Calculated properties

Formula; Space group; Case; Functional; Remark; Result
In4PBi3; P-43m; on the lattice of In4AsBi3; SG4; -; minimum optical phonon frequency ω_min at the Γ point (imaginary modes negative) 21.22 1/cm
BaMg2Al2N4; Cm; -; DFT-r2SCAN; without LO-TO splitting; maximum zone-center phonon frequency (no LO-TO splitting) 737 1/cm
ZrHfO4; P-1; N_O defect, site 2i at 0.43 0.17 0.34; DFT-HSE06; further charges may be stable; "(3+/2+) CTL above the VBM 1.55 eV; (3+/2+) CTL below the CBM 3.88 eV; (2+/+) CTL above the VBM 1.61 eV; (2+/+) CTL below the CBM 3.82 eV; (+/0) CTL above the VBM 1.91 eV; (+/0) CTL below the CBM 3.52 eV"
fergusonite TaLuO4; C2/c; Zr_Lu defect; r2SCAN with HSE06 band edges; -; emission FWHM at room temperature for hole capture in charge state 0 0.65 eV
CrCoRbF6; C2/m; -; r2SCAN+U shifted to the HSE06 gap; -; "direct absorption onset at α = 1 μm⁻¹ 3.94 eV; theoretical optical absorption onset relative to E_g 0.20 eV; direct absorption onset at α = 10 μm⁻¹ 7.18 eV; α at 589 nm (direct transitions only) 0.00 per μm; photovoltaic efficiency limit of a 0.5 μm film from direct optical transitions 0.1 %"
CaAg6Ge2; P4/mmm; -; HSEsol+SOC; -; V/N 18.6 Å³/atom
Zn3Au8; C2/m; -; DFT-r2SCAN; -; DOS at E_F 0.24 per eV per atom
TiHf5C2N4; P-3m1; neutral V_N defect (site 2 of 2), 36-atom cell; HISS; -; density of states within about 0.4 eV of the Fermi energy 0.209 states/eV per atom
chalcopyrite CdGeAs2; I-42d; (110) facet; DFT-r2SCAN; -; surface formation energy 0.57 J/m^2
InGaSb2(100) (P-4m2) [zincblende (110)] on top of HgCdTe2(001) (P-4m2) [zincblende (100)]; -; -; r2SCAN+rVV10 with HSE06 band edges; -; "E_v(film) - E_v(substrate) 0.63 eV; E_c(film) - E_c(substrate) 0.31 eV"
hexagonal SnFe3; -; +2.4% biaxial strain in the (0001) plane, other dimensions held; DFT-r2SCAN; -; minimum optical phonon frequency ω_min at the Γ point (imaginary modes negative) 91.29 1/cm
Sr3BiRhO6; R-3c; -; DFT-r2SCAN; -; "highest phonon frequency ω_max 560 1/cm; zone-center wavenumber ν_LO of the highest longitudinal mode 560 1/cm; arithmetic mean of the phonon frequencies 264 1/cm; Debye temperature from the mean lattice vibrational frequency 507 K; widest gap in the phonon density of states 41 1/cm; zero-point energy 49.1 meV/atom"
Pd3Co2O9; P-1; -; DFT-r2SCAN; -; E_f -0.73 eV atom⁻¹
Al4IrSr; Cmcm; -; DFT-r2SCAN; -; N(E_F) with SOC 0.39 per eV per atom
Y5RuZn4; P4/mmm; -; DFT-r2SCAN; -; "CIELAB lightness L* 75; color coordinate a* 0.00; CIELAB b* 3; C* (CIELAB color) 3"
CsOF8P; P-1; -; r2SCAN+rVV10; -; magnetic moment per atom 0.00 Bohr magnetons per atom